| formula | symmetry | experiment | functional | remark | result |
|---|---|---|---|---|---|
| antiperovskite CCo₃Zn | - | - | DFT (r2SCAN) | - | D_calc 8.20 g cm⁻³; energy above the lowest-energy combination of other phases 122 meV per atom; cohesive energy Ec 4.55 eV per atom; electronic DOS g(EF) 0.38 per eV per atom |
| tetragonal Ru₃TeV₂ | I4/mmm, No. 139 | - | DFT (r2SCAN) | - | D_calc 8.22 g cm⁻³; energy above the lowest-energy combination of other phases 54 meV per atom; cohesive energy Ec 5.38 eV per atom; electronic DOS g(EF) 0.25 per eV per atom |
| 50Al₂O₃·28Y₂O₃·13Sc₂O₃·9La₂O₃ glass | - | - | r2SCAN+rVV10 | a learned potential made the glass | material density 4.24 g cm⁻³ |
| Si₁₃As₁₇Te₂₁S₄₉ glass | - | - | a learned potential | - | mass density ρm 3.204 g cm⁻³; atom density 32.766 atoms/nm³; average number of nearest neighbors per atom 2.474 |
| orthorhombic Nb₆O₁₆Sr | Amm2, No. 38 | - | DFT (r2SCAN) | - | D_calc 5.04 g cm⁻³; energy above the lowest-energy combination of other phases 19 meV per atom; cohesive energy Ec 6.70 eV per atom |
| monoclinic B₁₈N₂₁Rb | Pm, No. 6 | - | DFT (r2SCAN) | - | D_calc 2.19 g cm⁻³; energy above the lowest-energy combination of other phases 14 meV per atom; cohesive energy Ec 6.56 eV per atom |
| tetragonal Co₃H₅Ti₂V | P4/nmm, No. 129 | - | DFT (r2SCAN) | - | D_calc 6.01 g cm⁻³; energy above the lowest-energy combination of other phases 36 meV per atom; cohesive energy Ec 3.94 eV per atom; electronic DOS g(EF) 0.37 per eV per atom |
| 58.7La₂O₃·24.8Al₂O₃·16.5ZrO₂ glass | - | - | r2SCAN+rVV10 | a learned potential made the glass | material density 5.527 g cm⁻³; E 89.623 GPa; average cation coordination number 5.944; average distance between bonded atoms 2.312 angstrom; formation energy -3.595 eV per atom |
| trigonal CoF₆Sb | P3̄, No. 147 | - | r2SCAN+U+rVV10 | - | D_calc 4.51 g cm⁻³ |
| LiGe3SbTe5 | R3m | - | r2SCAN+rVV10 | - | D_calc 5.96 g cm⁻³; energy above the lowest-energy combination of other phases 33 meV per atom; cohesive energy Ec 3.11 eV per atom |
| monoclinic Ag₂Te | - | density 8.32 g/cm³, cohesive energy 2.82 eV per atom (heats of formation) | r2SCAN+rVV10 | - | D_calc 8.18 g cm⁻³; energy above the lowest-energy combination of other phases 44 meV per atom; cohesive energy Ec 2.97 eV per atom |
| A15 AlNb₃ | Pm3̄n, No. 223 | density 7.3 g/cm³ (A15) | DFT (r2SCAN) | - | D_calc 7.29 g cm⁻³; energy above the lowest-energy combination of other phases 37 meV per atom; cohesive energy Ec 5.95 eV per atom; electronic DOS g(EF) 1.65 per eV per atom |
| trigonal Ti₂V | P3̄m1, No. 164 | - | r2SCAN+D4 | - | D_calc 4.93 g cm⁻³; energy above the lowest-energy combination of other phases 38 meV per atom; electronic DOS g(EF) 0.75 per eV per atom |
| Ge₄₂Sb₂₃Te₂₈Se₇ glass | - | - | r2SCAN+rVV10 | a learned potential made the glass | material density 5.549 g cm⁻³; E 34.2 GPa; average number of nearest neighbors per atom 3.13; average distance between bonded atoms 2.666 angstrom; formation energy 0.0653 eV per atom |
| monoclinic Co₃N₅W | Cm, No. 8 | - | DFT (r2SCAN) | - | D_calc 7.49 g cm⁻³; energy above the lowest-energy combination of other phases 154 meV per atom; cohesive energy Ec 5.13 eV per atom; electronic DOS g(EF) 0.27 per eV per atom |
| rhombohedral B₂CaGeO₆ | R3̄, No. 148 | - | DFT (r2SCAN) | - | D_calc 3.82 g cm⁻³; energy above the lowest-energy combination of other phases 6 meV per atom; cohesive energy Ec 6.14 eV per atom |